Compound  Space group  System  Method  Calculated energy band gap [eV]
Ti4AuIn3  #123  -  HSE06  0.00
Si2ON2  Cmc21  -  HSE06  6.58
Al2PAs  #26  +1.5% uniaxial strain parallel to [100]  HSE06  2.32
Cu2ZnPbSe4  #82  pressure: 6 GPa  r2SCAN-L  0.00
In2Al4As3P3  #156  -  HSE06  1.48
KCuTe  -  (11-20)-oriented film, roughly 11 angstroms thick, using the ordered phase's crystallographic axes, outermost potassium atoms replaced by cesium  HISS  2.53
LaCuAuGe2  #119  -  LDA  0.00
C11H13NO3S  P-1  -  r2SCAN+rVV10  3.74
Sr3Ge2Te6  R-3c  -  HSE06  1.70
In3NAsSb  #156  +0.5% uniaxial strain parallel to [1-100]  HSE06  0.00
Y2HfZrN2O4  #5  -  HSE06  3.62
Ba2Cu4Te4O11Cl4  P-1  -  HSE06  2.50